formula  space group  functional  result
TiMnPb  P63/mmc  MACE-MPA-0 (machine-learned potential)  volume of the unit cell (Z = 2) 110.4 Å³
GeNb$_{7}$  I4/mmm  AM05  unit cell volume 273.8 Å³; number of atoms in the cell 16
CuGaSTe  I2$_{1}$2$_{1}$2$_{1}$  PET-OMAD-S (machine-learned potential)  cell volume V 356.9 Å³; number of atoms in the cell 16; volume per atom 22.31 Å³
RbAuC2  P4/mmm  TM  unit-cell volume 101.4 Å³; number of formula units Z 1